tetragonal LiCaO in P4₂/mmc by r2SCAN meta-GGA → density 2.28 g/cm³, formation energy with respect to competing phases 406 meV atom⁻¹, cohesive energy 3.91 eV per atom, Fermi-level density of states 0.16 per eV per atom
tetragonal RbIr₂Sb₂ in I4/mmm by r2SCAN+rVV10 → density 9.16 g/cm³, formation energy with respect to competing phases 24 meV atom⁻¹, cohesive energy 4.66 eV per atom, Fermi-level density of states 0.31 per eV per atom